Simulation summary

Formula, Symmetry, Method, Remark, Magnetic moment [μ_B/atom]
Hf3Mn2Ga6, Pmmn, DFT-r2SCAN, -, 0.00
Na2TiCl4, Pbam, r²SCAN+U, -, 0.00
Pd4Mn5, Immm, DFT-r2SCAN, not the ground state; doubtful: it relaxed to a cell whose proportions differ from the given one's by over 8%, 2.41
Mo2Co5Rh, Amm2, rev-vdW-DF2, -, 0.20